Calculated properties

r²SCAN gives ScZr2O2 [P-3m1] a magnetic moment per formula unit of 0.17 μB.
r2SCAN+U gives Ba2Ti5O9 [Pmm2] a net moment per formula unit of 0.00 μB.
r²SCAN gives AuGe5Te4 [R-3m] a net moment per formula unit of 0.00 μB.
r²SCAN predicts that Li3BiFe2O6 [C2/m] has a total magnetic moment per formula unit of 0.00 μB.
LDA (VWN) gives Fe3CoMnNi [P4mm] (remark: doubtful; another spin order may be lower) a total spin moment per formula unit of 3.86 μB.
r²SCAN gives BeB2O4 [Pmn21] a net magnetic moment of 0.00 μB per formula unit.
r²SCAN predicts that TiWC2 [R-3m] has a net magnetic moment of 0.00 μB per formula unit.
PBEsol gives RhCo3Ag2 [P1] (remark: another spin order may be lower) a magnetic moment per formula unit of 5.73 μB.
r2SCAN+rVV10 predicts that LiTlBa2Mg4W2O8(PO4)4 [R3] has a total magnetic moment per formula unit of 0.00 μB.
r²SCAN gives Sc3V3CH [Cm] (remark: the magnetic order is undecided) a total spin moment of 1.00 μB/formula unit.
r²SCAN gives Au2Nb4N3 [R-3m] a total magnetic moment per formula unit of 0.00 Bohr magnetons.
revTPSS gives TiOBr [Pmmn] (remark: it relaxed far from the starting structure) a total spin moment of 0.00 μB per formula unit.
r2SCAN+U gives Yb3MnAsF5 [P63mc] a net magnetic moment of 0.00 μB/formula unit.
r2SCAN+U gives Fe2OF4 [C2/m] a total spin moment per formula unit of 0.00 μB.
r²SCAN predicts that BaY15Pt16P16 [Fmm2] has a total magnetic moment per formula unit of 0.00 Bohr magnetons.
r²SCAN predicts that Pt3B [P-31m] has a magnetic moment per formula unit of 0.00 μB.